Computed values

Q: What does r²SCAN+rVV10 give for Eu4BiI5 in C2/m?
A: The mean electron effective mass is 0.37 m_e.

Q: What does r²SCAN+U give for VWO4 in P-1?
A: The elastic constant (C44) is 83.2 GPa, the elastic constant (C55) is 106 GPa, the elastic constant (C66) is 130 GPa, the elastic constant (C14) is 5.6 GPa, the elastic constant (C15) is -4.7 GPa and the elastic constant (C16) is 10.4 GPa.

Q: What does DFT-PBEsol give for Ta4Mo3 in C2/m?
A: The lowest optical phonon at the zone centre (negative if imaginary) is 100.4 cm⁻¹.

Task: estimate the r²SCAN+rVV10 result for Tl3Ac2PuSe6 in C2/m.
Answer: mean Bader basin volume (Tl) 32.6 Å³, mean Bader basin volume (Ac) 25.9 Å³, mean Bader basin volume (Pu) 22.2 Å³ and mean Bader basin volume (Se) 36.4 Å³

Q: What does MACE-MPA-0 (machine-learned potential) give for CaZnPN in P4/nmm?
A: The lowest optical phonon at the zone centre (negative if imaginary) is 73.97 cm⁻¹.

Task: estimate the DFT (r2SCAN) result for MgTiRhAl in F-43m (300 K).
Answer: frequency below which heat is carried (50%) 83 cm-1 and frequency below which heat is carried (90%) 170 cm-1

Q: What does hybrid DFT (HSE06) give for Hg4SSeTe2 in Amm2?
A: The formation energy is -0.2 eV/atom.

Task: estimate the r²SCAN+rVV10 result for the (0001) surface of Na6Cd2O2(O2)3 in P-6m2.
Answer: surface energy 0.9 J/m2

Q: What does DFT (r2SCAN) give for LaPdAlGe2 in I-4m2?
A: The field gradient Vzz (La) is 1.81 ×10²¹ V/m², the field gradient's asymmetry (La) is 0.00, the quadrupole coupling size (La) is 9.03 MHz, the highest NQR line (La) is 1.93 MHz, the field gradient Vzz (Pd) is -1.65 ×10²¹ V/m² and the field gradient's asymmetry (Pd) is 0.00.

Task: estimate the DFT (r2SCAN) result for the LaMg3Zn2 (010) surface in C2/m (LaMg3Zn2-terminated, with LaMg3Zn2 beneath).
Answer: tensile surface stress averaged over directions 0.3 N/m

Q: What does DFT (r2SCAN) give for Y5Sn3C in P63/mcm?
A: The states at the Fermi level per eV per atom of its element (Y 4d) is 0.69, the states at the Fermi level per eV per atom of its element (Sn 5s) is 0.009, the states at the Fermi level per eV per atom of its element (Sn 5p) is 0.58 and the states at the Fermi level per eV per atom of its element (C 2p) is 0.50.

Task: estimate the DFT (r2SCAN) result for ZrPt5Ga in P4/mmm.
Answer: volume 16 Å³/atom

Task: estimate the DFT (r2SCAN) result for Zr4W2Ga3C3 in C2/c.
Answer: states at Fermi level with spin-orbit coupling 0.30 per eV per atom

Task: estimate the DFT (r2SCAN) result for V2CAs in P63/mmc.
Answer: wavelength (dip in reflectance) 460 nm and reflectance (dip in reflectance) 38 %

Q: What does HSEsol give for MgIr3 in I4/mmm?
A: The density of states within about 0.4 eV of the Fermi level is 0.504 states/eV per atom.

Q: What does mBJ give for Pb2AlTaO6 in Fm-3m (under 3 GPa)?
A: The calculated smallest direct gap is 3.807 eV.

Task: estimate the hybrid DFT (HSE06) result for LiScRhPt in F-43m (on the lattice of MgScRhPt).
Answer: calculated band gap 0.0 eV

Task: estimate the DFT (r2SCAN) result for Nb3Fe8Ir in R3m.
Answer: sizes of spin moments (with spin-orbit coupling, Ir) 0.56 μB and net spin moment (with spin-orbit coupling) 17.91 μB per formula unit

Task: estimate the DFT (r2SCAN) result for FeAl2Ge in P21/c.
Answer: volume 15 Å³/atom

Task: estimate the hybrid DFT (HSE06) result for the AlTiTaO6 (100) surface in P42nm (6.9 Å slab).
Answer: calculated band gap 4.2 eV

Task: estimate the DFT (r2SCAN) result for Ru4AlSi3 in I4/mmm.
Answer: width of hyperbolic range 0.00 eV and mean interband ε2 from 800 to 2500 nm 3.8

Task: estimate the DFT (r2SCAN) result for CoNiAl2 in P4/mmm.
Answer: mean Bader basin volume (Co) 18.1 Å³, mean Bader basin volume (Ni) 17.6 Å³ and mean Bader basin volume (Al) 5.5 Å³

Q: What does DFT (r2SCAN) give for Ca3Co4Sn4 in I-43m?
A: The nearest neighbours (Co–Sn) is 2.47 Å and the nearest neighbours (Ca–Sn) is 3.18 Å.

Task: estimate the r²SCAN+U result for Mn2O(PO4) in Pnnm.
Answer: energy above hull 6 meV/atom and density 3.49 g/cm³

Task: estimate the DFT (r2SCAN) result for Sr2NCl in R-3m (600 K).
Answer: lattice thermal conductivity (a) 2.4 W/(m K), lattice thermal conductivity (b) 2.4 W/(m K) and lattice thermal conductivity (c) 1.2 W/(m K)

Task: estimate the HSE06 with spin–orbit coupling result for electrons as charge carriers in CdGeAsP in Cc.
Answer: highest power factor over relaxation time (with a coefficient of at least 100 microvolt per K, 300 K) 1.1 ×10¹⁰ W/(m K² s) and highest power factor over relaxation time (with a coefficient of at least 100 microvolt per K, 600 K) 2.9 ×10¹⁰ W/(m K² s)

Task: estimate the hybrid DFT (HSE06) result for Ca3(BO3)2 in Pnnm.
Answer: calculated band gap 6.2 eV

Task: estimate the DFT (r2SCAN) result for GaZrSe in I4/mmm.
Answer: field gradient Vzz (Ga) -9.94 ×10²¹ V/m², field gradient's asymmetry (Ga) 0.96, quadrupole coupling size (Ga) 41.1 MHz, highest NQR line (Ga) 23.5 MHz, field gradient Vzz (Zr) 0.66 ×10²¹ V/m² and field gradient's asymmetry (Zr) 0.00

Task: estimate the DFT (r2SCAN) result for K2NdAcO4 in P2/m (remark: 4f levels left out).
Answer: energy above hull 11 meV/atom, density 5.63 g/cm³ and formation energy with spin-orbit coupling -2.782 eV/atom

Q: What does DD-RSH-CAM give for F vacancy in Cs2LiAl3F12 in R-3m (site 18h at 0.14 0.86 0.93)?
A: The transition level above valence band (+1/0) is 10.64 eV, the transition level below conduction band (+1/0) is 3.39 eV, the transition level above valence band (0/-1) is 11.52 eV and the transition level below conduction band (0/-1) is 2.50 eV.

Q: What does DFT (r2SCAN) give for Na3Ca3GaP4 in P63mc?
A: The mean on site force constant (Na) is 41 N/m, the mean on site force constant (Ca) is 70 N/m, the mean on site force constant (Ga) is 151 N/m and the mean on site force constant (P) is 102 N/m.

Q: What does the RPA on formation and cohesion (on r²SCAN's orbitals) give for KPN2 in I-42d?
A: The formation energy by the RPA is -0.57 eV per atom.